crystal, space group, theory, result
TlTh₂, "I4/mcm, tetragonal", r2SCAN meta-GGA, superconducting gap 0.038 meV; London penetration depth 70 nm; coherence length 1700 nm; Sommerfeld coefficient with phonon enhancement 7.7 mJ/(K² mol of formula units); states of both spins at Fermi level 0.75 per eV per atom; plasma energy 3.4 eV
HgPdLa, "P6̄2m, hexagonal", r2SCAN meta-GGA, superconducting gap 0.14 meV; London penetration depth 71 nm; coherence length 400 nm; Sommerfeld coefficient with phonon enhancement 7.7 mJ/(K² mol of formula units); states of both spins at Fermi level 0.71 per eV per atom; plasma energy 3.5 eV
AlHf₃N, "Cmcm, orthorhombic", PBEsol + spin-orbit coupling, superconducting gap 0.017 meV; London penetration depth 60 nm; coherence length 3800 nm; Sommerfeld coefficient with phonon enhancement 7.9 mJ/(K² mol of formula units); states of both spins at Fermi level 0.50 per eV per atom; plasma energy 3.8 eV
Au₃IrLa₂Ge₄, "P4mm, tetragonal", r2SCAN meta-GGA, superconducting gap 0.078 meV; London penetration depth 55 nm; coherence length 1300 nm; Sommerfeld coefficient with phonon enhancement 11 mJ/(K² mol of formula units); states of both spins at Fermi level 0.32 per eV per atom; plasma energy 4.4 eV
Zr₅Sb₃As, "P6₃/mcm, hexagonal", r2SCAN meta-GGA, superconducting gap 0.80 meV; gap spread 47 %; London penetration depth 80 nm; coherence length 52 nm; Sommerfeld coefficient with phonon enhancement 26 mJ/(K² mol of formula units); states of both spins at Fermi level 0.71 per eV per atom
RhGe₄, "P3₁21, trigonal", r2SCAN meta-GGA, superconducting gap 0.34 meV; gap spread 32 %; London penetration depth 110 nm; coherence length 130 nm; Sommerfeld coefficient with phonon enhancement 5.8 mJ/(K² mol of formula units); states of both spins at Fermi level 0.31 per eV per atom